Calculated properties

According to r2SCAN+D4, ZrO(SeO3) [P2_12_12_1] has a net moment of 0.00 μB/atom. At the r2SCAN level, Pt7Ag [Fm-3m] shows a reflectance (450 nm) of 67 %, a reflectance (550 nm) of 75 %, a reflectance (633 nm) of 77 % and a reflectance (650 nm) of 77 %. At the r2SCAN+rVV10 level, La2YAs2 [P4/mbm] shows a net moment of 0.12 μB/atom. According to r2SCAN, BaScF6 [R-3m] has a mean Bader basin volume (Ba) of 23.0 Å³, a mean Bader basin volume (Sc) of 8.1 Å³ and a mean Bader basin volume (F) of 14.9 Å³. At the r2SCAN level, SrCa2O3 [P-3m1] shows a shear modulus of 72 GPa and a Young's modulus of 176 GPa. At the r2SCAN level, yttrium iron garnet (Y3Fe5O12) shows an isotropic shear modulus of 76.0 GPa, an isotropic Young's modulus of 198 GPa, an isotropic Poisson's ratio of 0.304, an elastic constant C11 of 271 GPa, an elastic constant C12 of 117 GPa and an elastic constant C13 of 117 GPa. As measured, Y3Fe5O12 (Ia-3d) has a shear modulus of 77.4 GPa (garnet, 298 K, Hill average of single-crystal stiffnesses), a Young's modulus of 200.6 GPa (garnet, 298 K, Hill average of single-crystal stiffnesses), a Poisson's ratio of 0.294 (garnet, 293 K, Hill average of single-crystal elastic constants, ultrasonic pulse), a C11 of 269 GPa (single crystal) and a C12 of 110.6 GPa (garnet, 298 K). According to r2SCAN, BaMgF6 [C2/m] has a mean Bader charge (Ba) of 1.77 e, a mean Bader charge (Mg) of 1.79 e and a mean Bader charge (F) of -0.59 e. According to r2SCAN with HSE06 band edges, a Ba substitutional on K in K2Ca6Si4O15 [P2/c] (under the most favorable growth conditions for the defect) has a formation energy with Fermi level at valence band top (charge +1) of -3.64 eV. According to MACE-MPA-0 (machine-learned potential), BaGe7P12 [R-3] (biaxially strained by -2% in the (0001) plane) has a volume of 21.1 Å³/atom. At the r2SCAN+rVV10 level, SrBiBS4 [C2/m] shows a distance to the next valence band of 0.42 eV. At the r2SCAN level, BaSrLaBiO6 [P222] shows an electrons per atom (filled shells, Bi 6s) of 1.0, a band centre from the valence band top (filled shells, Bi 6s) of -7.81 eV, an electrons per atom (filled shells, Bi 6p) of 1.1, a band centre from the valence band top (filled shells, Bi 6p) of -3.27 eV, an electrons per atom (filled shells, O 2p) of 5.0 and a band centre from the valence band top (filled shells, O 2p) of -1.23 eV. At the r2SCAN level, Cu2GaAlSe4 [I-4] shows a volume of 21.7 Å³/atom. According to r2SCAN, CaMgCd4 [C2/m] has a nearest neighbours (Cd–Cd) of 2.82 Å, a nearest neighbours (Mg–Cd) of 3.24 Å and a nearest neighbours (Ca–Cd) of 3.37 Å. At the r2SCAN+rVV10 level, the orthorhombic W2C(101)/rhombohedral TlBiS2(0001) interface shows a shortest distance across of 2.35 Å. According to r2SCAN, AgCu2F4 [C2/c] has a net moment of 0.14 μB/atom. According to r2SCAN, LaGeSbO6 [P312] has a theoretical band gap of 4.45 eV. According to rev-vdW-DF2, Pt5CdP [P4/mmm] has a density of states within about 0.4 eV of the Fermi level of 0.448 states/eV per atom. At the r2SCAN level, Sc2O3 [R-3c] shows a nearest neighbours (Sc–O) of 2.06 Å. According to PBEsol+DMFT at 600 K with a fixed double counting, paramagnetic, LaFe4Al8 [P1] (double counting: fixed, kelvin: 600) has an instantaneous local moment by DMFT of 2.37 μB. At the r2SCAN level, the Ta3N(10-14) surface [R-3c] shows a work function of 3.59 eV. At the r2SCAN level, Y2Co3Ru [P6_3/mmc] shows a unscreened plasma energy of free electrons of 2.54 eV, a least unscreened plasma energy over polarisations of 2.13 eV, a lowest plasmon of 10.06 eV, a sunlight absorbed by an opaque piece of 40 %, a daylight through a 10 nm film of 17 % and a width of hyperbolic range of 0.00 eV. According to r2SCAN, SrLaCuO4 [I4mm] has a mean Bader basin volume (Sr) of 15.7 Å³, a mean Bader basin volume (La) of 18.0 Å³, a mean Bader basin volume (Cu) of 7.3 Å³ and a mean Bader basin volume (O) of 12.7 Å³. According to r2SCAN+SOC, holes in normal spinel Mg2TiO4 has a highest power factor over relaxation time (300 K) of 45 ×10¹⁰ W/(m K² s), a highest power factor over relaxation time (600 K) of 50 ×10¹⁰ W/(m K² s) and a highest power factor over relaxation time (900 K) of 49 ×10¹⁰ W/(m K² s). According to r2SCAN, V2Co9Ni [P4/mmm] has an electrons per atom (filled shells, V 3d) of 3.9, a band centre from the Fermi level (filled shells, V 3d) of -2.83 eV, an electrons per atom (filled shells, Co 3d) of 7.8, a band centre from the Fermi level (filled shells, Co 3d) of -2.66 eV, an electrons per atom (filled shells, Ni 3d) of 8.8 and a band centre from the Fermi level (filled shells, Ni 3d) of -2.50 eV. According to r2SCAN, V4WRu [Cmmm] has a wavelength (dip in reflectance) of 420 nm and a reflectance (dip in reflectance) of 57 %. At the HSE06 level, RbMg4P2As [P4/mmm] shows a lattice constant a of 4.392 Å, a lattice constant c of 10.45 Å, a density of 2.632 g/cm³ and a mean distance to the nearest neighbour of 2.724 Å. According to r2SCANh, ZnH(OH) [P3m1] has an energy of formation of -0.75 eV/atom. According to r2SCAN+rVV10 with HSE06 band edges, O vacancy in alpha-Bi2O2(SeO3) [Aem2] (site 4a at 0 0 0.25) (remark: further charges may be stable) has a zero phonon line (hole capture at charge 0) of 2.29 eV, a relaxation energy (hole capture at charge 0) of 0.97 eV, a mean phonon energy (hole capture at charge 0) of 36 meV, a classical barrier to nonradiative capture (hole capture at charge 0) of 0.45 eV, an emission peak if radiative (hole capture at charge 0) of 1.32 eV and an emission width at 300 K (hole capture at charge 0) of 0.57 eV. According to PBEsol, a Te substitutional on Sb (site 2 of 3) in In2Al3Sb5 [I-4m2] (substitution level 1/15) has a theoretical widest gap near the Fermi level of 0.551 eV and a theoretical gap between filled and empty levels of 0.000 eV. According to r2SCAN+rVV10 shifted to the HSE06 gap, C20H15ClN2O [P-1] has a theoretical onset above band gap of 0.00 eV, a direct absorption at 589 nm of 0.00 per μm and an efficiency of an ideal solar cell 0.5 μm thick by direct absorption of 13.9 %. According to r2SCAN+rVV10, SrPb2(BO3)2 [P-3] has an energy of formation of -2.32 eV/atom. At the rev-vdW-DF2 level, 3R-NbS2 ([11-20] axis strained uniaxially by +2%) shows a theoretical band gap of 0.00 eV. In experiments on unstrained NbS2 (phase not stated), the band gap is 0 eV (a metal, no gap).